Simulation summary

orthorhombic AgLaAs2 (Pbcm, orthorhombic) | r²SCAN | La 5d orbital occupancy per atom: 2.0 | La 4f orbital occupancy per atom: 0.2 | lanthanum 4f band centre (filled states only, Fermi level at zero): -1.56 eV | Ag 4d orbital occupancy per atom: 9.8 | silver 4d band centre (filled states only, Fermi level at zero): -4.63 eV | As 4s orbital occupancy per atom: 1.6
Ba2Au5In3 (Ibam) | r²SCAN | Ba 5p orbital occupancy per atom: 6.0 | barium 5p band centre (filled states only, Fermi level at zero): -13.93 eV | Au 5d orbital occupancy per atom: 9.7 | gold 5d band centre (filled states only, Fermi level at zero): -4.59 eV | In 5s orbital occupancy per atom: 1.5 | indium 5s band centre (filled states only, Fermi level at zero): -5.58 eV
triclinic Cr5NiS8 (P-1, triclinic) | r²SCAN | Ni 3d orbital occupancy per atom: 8.6 | nickel 3d band centre (filled states only, Fermi level at zero): -2.72 eV | Cr 3d orbital occupancy per atom: 4.7 | chromium 3d band centre (filled states only, Fermi level at zero): -2.98 eV | S 3p orbital occupancy per atom: 4.7 | sulfur 3p band centre (filled states only, Fermi level at zero): -4.16 eV
monoclinic Cr5RbTe8 (C2/m, monoclinic) | r²SCAN+rVV10 | Rb 4p orbital occupancy per atom: 6.0 | rubidium 4p band centre (filled states only, Fermi level at zero): -12.18 eV | Cr 3d orbital occupancy per atom: 4.9 | chromium 3d band centre (filled states only, Fermi level at zero): -2.38 eV | Te 5s orbital occupancy per atom: 1.8 | tellurium 5s band centre (filled states only, Fermi level at zero): -11.35 eV